Simulation summary

With r²SCAN+D3(BJ), we obtain for TaSn₂ReS₈ (space group P2/m) a unit cell volume (12 atoms) of 259.1 Å³.

With mBEEF, we obtain for RbNaCdSe₂ (space group I4̄m2) a unit cell volume of 300.8 Å³ and a number of atoms in the cell of 10.

Calculations on Lu₇Pt₁₆Cu₈Be (space group Cm) with r2SCAN yield a unit cell volume (64 atoms) of 1017 Å³.

With r2SCAN, we obtain for Mg₂RhSb (space group F4̄3m) a unit cell volume (Z = 4) of 286.9 Å³.

With HSE06+D3, we obtain for helium (He) (space group P6₃/mmc) (remark: doubtful: two programs disagree under rVV10) a unit cell volume of 26.68 Å³ and a number of atoms in the cell of 2.

Calculations on Ti3N4 (space group C2/m) with PET-OMAD-S (machine-learned potential) yield a unit cell volume (Z = 2) of 145.6 Å³ and a volume per atom of 10.40 Å³.

With r2SCAN, we obtain for wolframite-type indium orthovanadate (space group P2/c) a unit cell volume (Z = 2) of 132.3 Å³.

Calculations on Ba₃MgGa₅ (space group R32) with r2SCAN yield a unit cell volume (hexagonal axes, 27 atoms) of 817.6 Å³ and a volume per atom of 30.28 Å³.

With r2SCAN, we obtain for LiCdTl (space group I4mm) a unit cell volume of 130.6 Å³ and a number of formula units Z of 2.

With r²SCAN+U, we obtain for neodymium ferrite (NdFeO₃) (space group Pnma) a unit cell volume of 238.8 Å³ and a number of formula units Z of 4.

Calculations on Ba₃Ir₅O₁₅ (space group P4/mbm) with r2SCAN yield a unit cell volume of 592.9 Å³, a number of formula units Z of 2 and a volume per atom of 12.89 Å³.

Calculations on HfReSn₂S₈ (space group C2/m) with HSEsol+SOC yield a unit cell volume (24 atoms) of 529.9 Å³ and a volume per atom of 22.08 Å³.

With PBEsol, we obtain for σ-Ta₂Al a unit cell volume of 499.8 Å³, a number of formula units Z of 10 and a volume per atom of 16.66 Å³.

Calculations on ZnAlSbTe (space group Pmm2) with r²SCAN+rVV10 yield a unit cell volume (Z = 1) of 115.0 Å³.

Calculations on La₅PbBi₂ (space group Ama2) with r2SCAN yield a unit cell volume of 1121 Å³, a number of atoms in the cell of 32 and a volume per atom of 35.04 Å³.

Calculations on TiRuIrAl (space group F4̄3m) with HSE06 yield a unit cell volume of 220.1 Å³ and a number of atoms in the cell of 16.